We ran r²SCAN+rVV10 on trigonal In$_{2}$NTi$_{2}$ (space group P-3m1, No. 164) and found that its conventional cell volume (Z = 1) is 80.80 Å³.

We ran DFT-LDA on tetragonal NaSTl (space group P4/nmm, No. 129) and found that its conventional cell volume (Z = 2) is 138.8 Å³.

We ran r2SCAN meta-GGA on NbVAl (space group Imma) and found that its conventional cell volume (12 atoms) is 187.8 Å³.

When cubic Be$_{3}$HgTe$_{4}$ (space group P-43m, No. 215) is calculated with MACE-MPA-0 (machine-learned potential), the conventional cell volume (Z = 1) is 208.0 Å³.

We ran r²SCAN+U on tetragonal Ba$_{4}$MoO$_{12}$Sn$_{3}$ (space group I4/mmm, No. 139) and found that its conventional cell volume (Z = 2) is 560.8 Å³.

When orthorhombic BiNbO$_{6}$Re (space group Pna2$_{1}$, No. 33) is calculated with HSE06 hybrid DFT, the conventional cell volume (36 atoms) is 465.1 Å³ and the volume per atom is 12.92 Å³.

We ran r2SCAN meta-GGA on δ-niobium dihydride and found that its conventional cell volume is 93.96 Å³ and its number of atoms in the cell is 12.

We ran r2SCAN meta-GGA on tetragonal Ag$_{3}$Ga$_{4}$MgSr$_{2}$ (space group P-4m2, No. 115) and found that its conventional cell volume is 222.6 Å³ and its number of formula units Z is 1.

We ran r2SCAN meta-GGA on rhombohedral F$_{8}$NiPb (space group R-3, No. 148) and found that its conventional cell volume (hexagonal axes, Z = 3) is 348.3 Å³.

When monoclinic Hg$_{3}$MgSSeTe$_{2}$ (space group Pm, No. 6) is calculated with MACE-MPA-0 (machine-learned potential), the conventional cell volume (8 atoms) is 258.4 Å³ and the volume per atom is 32.30 Å³.

When orthorhombic O$_{33}$Ta$_{28}$ (space group Cmmm, No. 65) is calculated with r2SCAN meta-GGA, the conventional cell volume (Z = 2) is 1538 Å³ and the volume per atom is 12.61 Å³.

When cubic neon (Ne) (space group Fm-3m, No. 225) is calculated with HSE06+D3 (remark: doubtful: two programs disagree under rVV10), the conventional cell volume is 72.17 Å³, the number of atoms in the cell is 4 and the volume per atom is 18.04 Å³.

When trigonal Hg$_{2}$MgTe$_{8}$Zn$_{5}$ (space group P3m1, No. 156) is calculated with PET-MAD-S 1.6 (machine-learned potential), the conventional cell volume (16 atoms) is 493.3 Å³.

When trigonal PbS$_{3}$Sr$_{2}$ (space group P-3m1, No. 164) is calculated with DFT (PBEsol), the conventional cell volume is 158.4 Å³ and the number of formula units Z is 1.

When orthorhombic Al$_{2}$Co$_{3}$Cu$_{2}$Pt (space group Pmmm, No. 47) is calculated with r2SCAN meta-GGA, the conventional cell volume (Z = 1) is 98.23 Å³.

When tetragonal Ge$_{4}$MoNi$_{2}$Zr (space group P4mm, No. 99) is calculated with r²SCAN+rVV10, the conventional cell volume is 119.8 Å³ and the number of formula units Z is 1.

We ran r2SCAN meta-GGA on rhombohedral Ca$_{4}$InMg$_{3}$ (space group R-3m, No. 166) and found that its conventional cell volume (hexagonal axes, Z = 3) is 725.8 Å³ and its volume per atom is 30.24 Å³.

We ran r²SCAN+rVV10 on InAlSnO4 (space group P21/c) and found that its conventional cell volume is 359.5 Å³ and its number of formula units Z is 4.

We ran DFT (PBEsol) on La4RuAu (space group Cmmm) and found that its conventional cell volume is 405.3 Å³, its number of formula units Z is 2 and its volume per atom is 33.77 Å³.

When tetragonal CoLaMnP$_{2}$ (space group I-4m2, No. 119) is calculated with HSE06 hybrid DFT, the conventional cell volume is 155.2 Å³, the number of formula units Z is 2 and the volume per atom is 15.53 Å³.

When rhombohedral B$_{2}$CTh (space group R-3m, No. 166) is calculated with DFT (PBEsol), the conventional cell volume (hexagonal axes) is 435.2 Å³ and the number of atoms in the cell is 36.

When tetragonal LaO$_{8}$Si$_{2}$Ta (space group I-4, No. 82) is calculated with PET-OMAD-S (machine-learned potential), the conventional cell volume is 256.1 Å³ and the number of formula units Z is 2.

When tetragonal CNbSiTi (space group P4/mmm, No. 123) is calculated with MACE-MPA-0 (machine-learned potential), the conventional cell volume (Z = 1) is 53.91 Å³ and the volume per atom is 13.48 Å³.

We ran r2SCAN meta-GGA on trigonal Ca$_{3}$Mn$_{2}$S$_{7}$Tl$_{4}$ (space group P3m1, No. 156) and found that its conventional cell volume (16 atoms) is 418.1 Å³.